Simulation summary

Within r2SCAN, calcium stannate (CaSnO₃) [Imma] is found to have a unit cell volume (20 atoms) of 252.0 Å³.
Within HSE06, SnGeO₄ [Pmmm] is found to have a conventional cell volume of 128.5 Å³, a number of formula units Z of 2 and a volume per atom of 10.71 Å³.
ordered Ga₀.₅Al₀.₅N [I-42d] was studied in r2SCAN, where its volume of the conventional unit cell equals 174.5 Å³, its number of atoms in the cell equals 16 and its volume per atom equals 10.91 Å³.
AgTaO3 [Pm-3m] was studied in AM05, where its unit cell volume equals 61.90 Å³ and its number of formula units Z equals 1.
Within r2SCAN, CsPbGeO3F [P-6m2] is found to have a volume of the conventional unit cell of 148.1 Å³ and a number of atoms in the cell of 7.
Within HSE06, hcp iron is found to have a cell volume (2 atoms) of 19.18 Å³ and a volume per atom of 9.591 Å³.
Cu₃Sn [P6₃/mmc] was studied in MACE-MPA-0 (machine-learned potential), where its unit cell volume (Z = 2) equals 116.0 Å³ and its volume per atom equals 14.50 Å³.
NbW₂Si₆ [C222] was studied in PBEsol, where its unit cell volume equals 245.3 Å³ and its number of formula units Z equals 2.
Pd₃Au₂Sn₃ [R-3m] was studied in HSE06, where its unit cell volume (hexagonal axes, 24 atoms) equals 446.9 Å³.
BiSbSTe₂ [C2/m] was studied in PBE+D3, where its unit cell volume (Z = 4) equals 633.1 Å³ and its volume per atom equals 31.66 Å³.
Pb₄SSe₃ [Imma] was studied in GFN1-xTB (tight binding), where its cell volume V equals 802.8 Å³ and its number of formula units Z equals 4.
Within PBE+D3(BJ), ordered Zr₀.₅Ti₀.₅SSe [P-3m1] is found to have a volume of the conventional unit cell of 126.8 Å³ and a number of atoms in the cell of 6.
Within PET-MAD-S 1.6 (machine-learned potential), AgCuCdSnSeS3 [P1] is found to have a cell volume V (Z = 1) of 188.9 Å³ and a volume per atom of 23.61 Å³.
wurtzite ZnSe [P63mc] was studied in r2SCAN+rVV10, where its unit cell volume equals 89.80 Å³, its number of formula units Z equals 2 and its volume per atom equals 22.45 Å³.
Ni2MnGa [Fm-3m] was studied in vdW-DF3-opt2, where its unit cell volume (Z = 4) equals 190.9 Å³.
Within mBEEF, Zr₂TiMnAl₃ [P6mm] (remark: doubtful) is found to have a unit-cell volume of 122.8 Å³ and a number of formula units Z of 1.